First-principles data

P6/mmm HfB2(0001) on P-3m1 BaMg2Sb2(0001) was studied in r2SCAN+rVV10, where its shortest film–substrate distance equals 2.93 angstrom and its interface dipole equals 1.80 eV.

Within r2SCAN+rVV10, P-31m Ta2N(0001) on F-43m AlSb(111)B is found to have a shortest film–substrate distance of 2.75 angstrom and an interface dipole of -0.0159 eV.

Im-3m Li(100) on R-3m MgCN2(01-12) was studied in r2SCAN+rVV10, where its shortest film–substrate distance equals 2.08 angstrom and its interface dipole equals 0.493 eV.

Pnma LaYO3(100) on P-4m2 AlGaAs2(001) [zincblende (100)] was studied in r2SCAN+rVV10, where its shortest film–substrate distance equals 1.87 angstrom.